crystal & space group & functional & remark & result \\
\hline
orthorhombic diniobium carbide (100)/rhombohedral tellurium trioxide (10-11) interface & - & r²SCAN+rVV10 & this method failed a lab check: work of separation & work of separation 5.74 J/m^2 \\
CB4Cl6O & R3m & TASK & doubtful & electron band mass 6.11 m₀ \\